With derived from displacements and Berry phases for the dielectric response (r2SCAN+U), we obtain for CaBiFeTiO6 in R3 an average frequency ω_avg of the polar lattice vibrations of 146 cm-1.